## Mn₂NiN₂(110) surface [I4/mmm, #139]
r²SCAN results
remark: on (110), with the saddle 0.07 eV below the gas
activation barrier E_a for dissociative adsorption of H₂O(g) calculated with the r2SCAN functional: 0.00 eV